## Li2BaSe2 (lithium barium selenide) in P-3m1, using the Li2SrSe2 cell parameters
r²SCAN results
mean distance to the nearest neighbour: 2.598 Å
mean distance from the Ba site to its 6 nearest neighbours: 3.170 Å